Computed values

| formula | symmetry | case | theory | result |
|---|---|---|---|---|
| rhombohedral Sc4CON2 | R-3m, No. 166 | spin-orbit: if heavy | isotropic Eliashberg theory in r2SCAN | superconducting temperature by isotropic Eliashberg theory 0.0 K |
| rhombohedral Pt3B2 (platinum boride) | R-3c, No. 167 | spin-orbit: if heavy | Eliashberg theory (on r2SCAN's linear response, with PBEsol's spin-orbit correction) | superconducting temperature by isotropic Eliashberg theory 0.0 K; superconducting temperature by anisotropic Eliashberg theory in r2SCAN, with any correction for spin-orbit coupling 0.0 K; electron-phonon coupling λ 0.23; logarithmic mean energy of the phonons that couple in r2SCAN, with any correction for spin-orbit coupling 15.2 meV; Sommerfeld coefficient γ in r2SCAN, with any correction for spin-orbit coupling 1.92 mJ/(mol K²); product of λ and the phonons' mean square energy in r2SCAN, with any correction for spin-orbit coupling 193 meV² |
| trigonal ordered Ba0.75Sr0.25Si2 | P-3m1, No. 164 | spin-orbit: if heavy | isotropic Eliashberg theory in r2SCAN | superconducting temperature by isotropic Eliashberg theory 0.0 K |
| Ca3LaIn4 | R-3m | - | isotropic Eliashberg theory in PBEsol | superconducting temperature by isotropic Eliashberg theory 0.6 K |
| trigonal Ba3Al2Ge4 (barium aluminum germanide) | P31m, No. 157 | - | isotropic Eliashberg theory in r2SCAN | superconducting temperature by isotropic Eliashberg theory 7.2 K |
| tetragonal ZrIn3 intermetallic | I4/mmm, No. 139 | - | isotropic Eliashberg theory in r2SCAN | superconducting temperature by isotropic Eliashberg theory 0.0 K |
| orthorhombic Cu3TeSe2 | Imm2, No. 44 | spin-orbit: if heavy | Eliashberg theory (on r2SCAN's linear response, with PBEsol's spin-orbit correction) | superconducting temperature by isotropic Eliashberg theory 1.2 K; superconducting temperature by anisotropic Eliashberg theory in r2SCAN, with any correction for spin-orbit coupling 1.3 K; electron-phonon coupling λ 0.60; logarithmic mean energy of the phonons that couple in r2SCAN, with any correction for spin-orbit coupling 8.1 meV; Sommerfeld coefficient γ in r2SCAN, with any correction for spin-orbit coupling 17.27 mJ/(mol K²); London penetration depth without defects in r2SCAN, with any correction for spin-orbit coupling 53 nm |
| cubic MgTi3N4 (magnesium titanium nitride) | Pm-3m, No. 221 | spin-orbit: if heavy | isotropic Eliashberg theory in r2SCAN | superconducting temperature by isotropic Eliashberg theory 3.0 K |